Calculated properties

compound & symmetry & method & remark & magnetization M [Bohr magnetons per atom] & expt. \\
\hline
NiPtTa & Ama2, No. 40 & r2SCAN & - & 0.00 & - \\
Ba$_3$Cl$_2$In$_2$O$_5$ & I2$_1$3, No. 199 & r2SCAN+rVV10 & - & 0.00 & - \\
CaCo$_2$Y$_2$ & R-3m, No. 166 & PBEsol & the magnetic order is undecided & 0.07 & - \\
Cu$_4$SSe$_3$ & P-43m, No. 215 & r2SCAN & - & 0.00 & - \\
Cu$_2$S$_3$Se & R-3, No. 148 & PBE & - & 0.00 & - \\
BaCdO2 & Pnma & r2SCAN & - & 0.00 & - \\
BiF$_4$Li & I4$_1$/a, No. 88 & r2SCAN+rVV10 & - & 0.00 & - \\
K3TaSe4 & I-43m & HSE06 & - & 0.00 & - \\
K3BP2 & P42/mnm & PBE & - & 0.00 & - \\
Lu$_2$Ru$_3$Zn & P6$_3$/mmc, No. 194 & r2SCAN & - & 0.32 & - \\
B$_4$CrTi & Immm, No. 71 & r2SCAN & - & 0.31 & - \\
F$_6$NiPt & R-3, No. 148 & PBEsol & - & 0.25 & saturation moment per atom = 0.136 μB (LiSbF6 type, 4.2 K, magnetization vs 1/H) \\
BaBiLi & P6$_3$/mmc, No. 194 & r2SCAN+rVV10 & - & 0.00 & - \\
O$_4$Tl$_3$V & I-43m, No. 217 & r2SCAN+rVV10 & - & 0.00 & - \\
H$_4$MnO$_{16}$P$_4$Tl$_2$ & C2/m, No. 12 & r2SCAN+U & the magnetic order is undecided & 0.11 & - \\
AsBrHg$_2$P$_2$ & C2/c, No. 15 & r2SCAN+rVV10 & - & 0.00 & - \\
beta-GaSe & P63/mmc & rev-vdW-DF2 & - & 0.00 & - \\
Ra3SrBi2 & Immm & PBEsol & - & 0.00 & - \\
NbReO5Cl2 & P1 & r2SCAN+rVV10 & - & 0.00 & - \\
B$_4$Ba$_2$Ir$_2$Rh$_3$ & Fmmm, No. 69 & r2SCAN & - & 0.00 & - \\
La$_4$Pb$_2$Ru & I-42d, No. 122 & r2SCAN & - & 0.00 & - \\
LaBi(BO3)2 & P21/m & PBE & - & 0.00 & - \\
As4Te3S3 & Pc & r2SCAN+rVV10 & - & 0.00 & - \\
C$_2$Na$_2$ & C2/m, No. 12 & r2SCAN & - & 0.00 & - \\